Simulation summary

trigonal MnPtAsO6 [P-31c] by r²SCAN, harmonic, at constant volume => harmonic heat capacity C_V at 298 K (r2SCAN) 159.3 J/(mol K)
HfTi2B6 [R-3m], element: Hf by r²SCAN+rVV10, harmonic, at constant volume => harmonic heat capacity C_V at 298 K (r2SCAN) 135.0 J/(mol K)
hexagonal MnFeGa [P6_3/mmc] by r²SCAN, harmonic, at constant volume => harmonic heat capacity C_V at 298 K (r2SCAN) 69.6 J/(mol K)
moganite (SiO2) [C2/c], element: O by r²SCAN, harmonic, at constant volume => harmonic heat capacity C_V at 298 K (r2SCAN) 43.8 J/(mol K); vs experimental value: SiO2 (α-quartz, P3121): heat capacity = 44 J/(mol K) (298 K)
monoclinic TeSO4 [Cc] by r²SCAN, harmonic, at constant volume => harmonic heat capacity C_V at 298 K (r2SCAN) 109.2 J/(mol K)
PbNd3Hf3SbO14 [P3121], element: Pb by r²SCAN, harmonic, at constant volume => harmonic heat capacity C_V at 298 K (r2SCAN) 438 J/(mol K)
rhombohedral Ba3Sr4O7 [R-3m] by r²SCAN, harmonic, at constant volume => harmonic heat capacity C_V at 298 K (r2SCAN) 321 J/(mol K)
cubic Zr3Pt [Pm-3n] by r²SCAN, harmonic, at constant volume => harmonic heat capacity C_V at 298 K (r2SCAN) 96.4 J/(mol K)
Lu4HfGe2O12 [C2/m] by r²SCAN, harmonic, at constant volume => harmonic heat capacity C_V at 298 K (r2SCAN) 359 J/(mol K)
orthorhombic CaSn2O5 [Pbam] by r²SCAN, harmonic, at constant volume => harmonic heat capacity C_V at 298 K (r2SCAN) 153.6 J/(mol K)
rhombohedral La5SbTe4 [R-3m], element: Te by r²SCAN+rVV10, harmonic, at constant volume => harmonic heat capacity C_V at 298 K (r2SCAN) 244 J/(mol K)
cubic Li2MgSi [P-43m], element: Li by r²SCAN, harmonic, at constant volume => harmonic heat capacity C_V at 298 K (r2SCAN) 86.4 J/(mol K)
monoclinic HfSi2O6 [C2/c] by r²SCAN, harmonic, at constant volume => harmonic heat capacity C_V at 298 K (r2SCAN) 144.0 J/(mol K)
TlPaO3 [Pm-3m] by r²SCAN, harmonic, at constant volume => harmonic heat capacity C_V at 298 K (r2SCAN) 110.5 J/(mol K)
Fe3Ni13 [P4/mmm] by r²SCAN, harmonic, at constant volume => harmonic heat capacity C_V at 298 K (r2SCAN) 365 J/(mol K)
cubic NiIr3 [Pm-3m], element: Ni by r²SCAN, harmonic, at constant volume => harmonic heat capacity C_V at 298 K (r2SCAN) 95.2 J/(mol K)